{"compound": "SrPtP2", "space_group": "Cmcm", "method": "PET-OMAD", "rise of pressure for each kelvin at fixed volume and 300 K by a learned potential [MPa/K]": 2.11}